Calculated properties

## Rb3Hg2MnCl9 in P-3m1
r²SCAN with spin–orbit coupling results
magnetic anisotropy constant: 0.0031 MJ/m³
magnetic anisotropy energy: 0.0080 meV per magnetic atom

## CaCo4Sn4Ge2 in I-42m, No. 121
r²SCAN with spin–orbit coupling results
magnetic anisotropy constant: 0.0046 MJ/m³
magnetic anisotropy energy: 0.0014 meV per magnetic atom

## Ni14ZnGa in Amm2
r²SCAN with spin–orbit coupling results
magnetic anisotropy constant: 0.25 MJ/m³
magnetic hardness parameter: 0.99
bound on the energy product: 65 kJ/m³
spin magnetisation: 0.57 T

## FeRh4CuAl2 in P4/mmm
r²SCAN with spin–orbit coupling results
magnetic anisotropy constant: -0.57 MJ/m³
magnetic anisotropy energy: -0.38 meV per magnetic atom
spin magnetisation: 0.54 T